rhombohedral Mo1 O6 Ti1 V2 [R3]; LDA+U (remark: doubtful; other calculations of this phase find no net moment); magnetic moment 2.0 μB/formula unit
Rh2IrZnAl2 [P-3m1]; r2SCAN; magnetic moment 0.00 μB per formula unit
tetragonal B24 Th1 U1 [P4/mmm]; r2SCAN; net magnetic moment 0.00 μB per formula unit
Cr2P [Pnma]; PBEsol; net moment 0.00 μB/formula unit